r²SCAN+rVV10 gives barium ruthenium oxide (Ba3RuO6) (No. 14) a net magnetic moment of 0.00 μB/formula unit.

AM05 predicts that intermetallic MnRhPtAl (No. 216) (remark: another spin order may be lower) has a magnetic moment of 4.52 μB/formula unit.

r²SCAN+rVV10 gives LiMoTe2Cl (No. 160) a net moment m per formula unit of 0.00 μB.

r²SCAN+rVV10 predicts that RbYSe2 (R-3m) has a total spin moment per formula unit of 0.00 μB.